| Compound | Space group | Case | Method | Result |
|---|---|---|---|---|
| Fe-Ga-Sn compound Fe$_{6}$GaSn | P$\bar{6}$m2 | - | PBEsol+DMFT | largest long-lived d-shell local moment in the paramagnetic state 1.820 μB; largest instantaneous d-shell magnetic moment 2.352 μB |
| MoP | P-6m2 | +0.8% uniaxial strain along [1-100] | PBEsol+DMFT | largest long-lived d-shell local moment in the paramagnetic state 0.100 μB; largest instantaneous d-shell magnetic moment 1.718 μB; quasiparticle mass enhancement factor m*/m$_{b}$ 1.092 |
| Cu3 O3 S1 Sr1 | Pm | - | PBEsol+DMFT | largest long-lived d-shell local moment in the paramagnetic state 0.385 μB; largest instantaneous d-shell magnetic moment 0.856 μB; quasiparticle mass enhancement factor m*/m$_{b}$ 2.489 |
| Cr-Ir-Pd compound CrIrPd$_{6}$ | P4/mmm | - | PBEsol+DMFT | largest long-lived d-shell local moment in the paramagnetic state 4.212 μB; largest instantaneous d-shell magnetic moment 4.318 μB |